First-principles data

crystal  space group  functional  remark  result  observed
CaH2  P42/mnm  HSE06  -  density 1.477 g/cm³; mean distance to the nearest neighbour 2.245 Å; lattice constant a 5.093 Å; lattice constant c 3.650 Å; shortest distance from Ca to another atom 2.245 Å  CaH2 (Pnma): density = 1.9 g/cm³ (298 K)
monoclinic SnSeTe  C2/m, monoclinic  PBEsol  -  density 6.576 g/cm³; mean distance to the nearest neighbour 2.847 Å; lattice constant a 13.07 Å; lattice constant b 4.063 Å; lattice constant c 7.082 Å; β of the conventional cell 119.1 °  -
rhombohedral Gd2H4S  R-3m, rhombohedral  r²SCAN+rVV10  -  density 6.81 g/cm³; energy above competing phases -24 meV/atom; cohesive energy 4.19 eV/atom  -
Ti/Ta-doped HfO2 glass (9 cation % Ti and 8 cation % Ta)  -  r²SCAN+rVV10  a learned potential made the glass  density 8.93 g/cm³  -
tetragonal Ba2Mg4Ga3Al  P-4m2, tetragonal  r2SCAN  -  density 3.83 g/cm³  -
CsCdAs  P4/nmm  r²SCAN+rVV10  -  density 5.75 g/cm³; energy above competing phases -88 meV/atom; cohesive energy 2.29 eV/atom  -
alpha-SnO  P4/nmm, tetragonal  r2SCAN  -  density 6.25 g/cm³; energy above competing phases 41 meV/atom; cohesive energy 4.41 eV/atom  density = 6.446 g/cm³ (tetragonal), cohesive energy = 4.3188 eV per atom (tetragonal, 0 K)
tetragonal Ta6Nb4O7  P4/mmm, tetragonal  r2SCAN  -  density 11.50 g/cm³; energy above competing phases 47 meV/atom; cohesive energy 7.26 eV/atom; states at Fermi level 0.45 per eV per atom  -
monoclinic HfTeO5  C2/c, monoclinic  r2SCAN  -  density 7.34 g/cm³; energy above competing phases -24 meV/atom; cohesive energy 5.45 eV/atom  -
amorphous Ta77Y23 oxide  -  r²SCAN+rVV10  a learned potential made the glass  density 7.459 g/cm³; Young's modulus 95.359 GPa; mean coordination of the cations 5.978; mean bond length 2.061 Å; formation energy -3.222 eV/atom  -
cubic Y2PdAg  Fm-3m, cubic  r2SCAN  -  density 7.214 g/cm³; mean distance to the nearest neighbour 3.083 Å; lattice constant a 7.120 Å; mean distance from the Y site to its 8 nearest neighbours 3.083 Å  -
MnCoSn  Cmcm  r2SCAN  -  density 8.31 g/cm³; energy above competing phases 118 meV/atom; cohesive energy 3.76 eV/atom; states at Fermi level 0.37 per eV per atom  MnCoSn (Ni2In type, P63/mmc): density = 9.17 g/cm³ (295 K, X-ray density, X-ray powder diffraction)